First-principles data

| Formula | Space group | Case | Theory | Remark | Result |
|---|---|---|---|---|---|
| (10-11) NiPt2Ag surface | R-3m, No. 166 | terminated by a half-occupied layer of Ag over Pt | r2SCAN | - | magnetic moment within the atomic spheres of the uppermost Ni atoms 1.21 μB |
| (131) CoPd5 surface | Cmmm, No. 65 | terminated by CoPd5 over CoPd5 | r2SCAN | - | magnetic moment within the atomic spheres of the uppermost Pd atoms 0.29 μB; magnetic moment within the atomic spheres of the uppermost Co atoms 2.39 μB |
| (110) ZnVP2O7 surface | P21/c, No. 14 | terminated by O over O and ZnVO5 | r2SCAN+U | - | magnetic moment within the atomic spheres of the uppermost V atoms 2.25 μB |
| La2Mg4CoCu | Amm2 | (100) surface, ending in half a plane of LaCo over Mg | r2SCAN | - | magnetic moment within the atomic spheres of the uppermost Co atoms 0.03 μB |
| (10-14) KYbS2 surface | R-3m, No. 166 | terminated by S over KYb | r2SCAN | - | magnetic moment within the atomic spheres of the uppermost Yb atoms 0.73 μB |
| (10-17) TmFe2O4 surface | R-3m, No. 166 | terminated by O over a half-occupied layer of Fe and O | r2SCAN | 4f moments left out | magnetic moment within the atomic spheres of the uppermost Fe atoms 3.52 μB |
| (100) Co2VAl surface | Fm-3m, No. 225 | terminated by a half-occupied layer of Co over VAl | r2SCAN | - | magnetic moment within the atomic spheres of the uppermost Co atoms 0.95 μB |
| (001) tetragonal cobalt(II) selenide surface | P4/nmm, No. 129 | terminated by Se over 2 Co | r2SCAN+rVV10 | - | magnetic moment within the atomic spheres of the uppermost Co atoms 1.62 μB |